Simulation summary

compound & space group & method & hyperbolic bandwidth [eV] & absorptive part ε2 of the interband dielectric function averaged from 800 to 2500 nm \\
\hline
Ga₄Mg₂Ge & No. 139 & r2SCAN meta-GGA & 0.00 & 47 \\
SnGaMg₂La & No. 107 & r2SCAN meta-GGA & 0.00 & 27 \\
In₃Cu₂Sr₃ & No. 12 & r2SCAN meta-GGA & 0.00 & 33 \\
YTh2P3 & Immm & r2SCAN meta-GGA & 0.00 & 1.3 \\
CaPdSb & P-6m2 & r2SCAN meta-GGA & 0.14 & 6.5 \\
ZnPd₅Mg₆ & No. 71 & r2SCAN meta-GGA & 0.00 & 31 \\
Cd₇Th₆ & No. 55 & r2SCAN meta-GGA & 0.00 & 75 \\
RhNi₂Mo & No. 59 & r2SCAN meta-GGA & 0.00 & 56 \\
PdLaSb₃ & No. 57 & r²SCAN+rVV10 & 0.00 & 37 \\
La2Pd4AuGa3 & P-4m2 & r2SCAN meta-GGA & 0.00 & 40 \\
Ag₃Y & No. 59 & r2SCAN meta-GGA & 0.00 & 38 \\
Pd₂YGe₂ & No. 139 & r2SCAN meta-GGA & 0.00 & 25 \\
Au₆Y₅Ca & No. 65 & r2SCAN meta-GGA & 0.00 & 27 \\
InPt₂Sc₂ & No. 127 & r2SCAN meta-GGA & 0.00 & 45 \\
PdInGa2 & Cmcm & r2SCAN meta-GGA & 0.00 & 53 \\
Sn₈CuY₄ & No. 25 & r2SCAN meta-GGA & 0.00 & 39 \\